| formula | space group | functional | result |
|---|---|---|---|
| Cd4TeSe3 | No. 215 | r2SCAN+rVV10 | conventional cell volume 239.0 Å³; number of formula units Z 1; volume per atom 29.87 Å³ |
| nickel trifluoride | No. 221 | GGA-PBEsol | conventional cell volume (4 atoms) 50.29 Å³; volume per atom 12.57 Å³ |
| La2Pd3CuAl4 | P-4m2 | r²SCAN | conventional cell volume (10 atoms) 195.3 Å³; volume per atom 19.53 Å³ |
| LiK2BiCl6 | R3 | HSE | conventional cell volume (hexagonal axes, Z = 3) 851.8 Å³ |
| La2CuGa | P4/mmm | MACE-MPA-0 (machine-learned potential) | conventional cell volume (Z = 1) 102.0 Å³ |
| magnesium metasilicate | No. 8 | r²SCAN | conventional cell volume 202.4 Å³; number of formula units Z 4; volume per atom 10.12 Å³ |
| Rh6CrLu | No. 123 | MS0 | conventional cell volume (8 atoms) 114.0 Å³; volume per atom 14.25 Å³ |
| Mg4Cd3O7 | No. 44 | SevenNet-0 (machine-learned potential) | conventional cell volume 396.9 Å³; number of atoms in the cell 28 |
| GeSi3O8 | No. 5 | GGA-PBEsol | conventional cell volume 354.6 Å³; number of formula units Z 2 |
| Mg3Cd2S3Se2 | No. 160 | PET-MAD-S 1.6 (machine-learned potential) | conventional cell volume (hexagonal axes) 751.9 Å³; number of formula units Z 3 |
| AuRa2P | No. 225 | HSE | conventional cell volume 528.8 Å³; number of atoms in the cell 16; volume per atom 33.05 Å³ |
| Ni3SiH | No. 127 | r²SCAN | conventional cell volume 89.10 Å³; number of formula units Z 2 |